Simulation summary

Calculations on nickel oxide hydroxide (P2_1, no. 4) (double counting: following, kelvin: 600) with PBEsol+DMFT at 600 K, paramagnetic yield a calculated energy gap of the paramagnetic state from dynamical mean-field theory of 0.0 eV, a largest long-lived local moment of the paramagnet along a single axis from dynamical mean-field theory of 1.0 Bohr magnetons and a largest DMFT instantaneous on-site magnetic moment (z component) of 1.38 Bohr magnetons. Experiment gives NiO(OH) (phase not stated) an optical gap of 1.75 eV (approximate, n-type, charged electrode material, optical absorption).

With PBEsol+DMFT at 600 K, paramagnetic, we obtain for chromium(II) orthosilicate (Fddd, no. 70) (double counting: following, kelvin: 600) a calculated energy gap of the paramagnetic state from dynamical mean-field theory of 2.4 eV, a largest long-lived local moment of the paramagnet along a single axis from dynamical mean-field theory of 3.9 Bohr magnetons and a largest DMFT instantaneous on-site magnetic moment (z component) of 3.93 Bohr magnetons.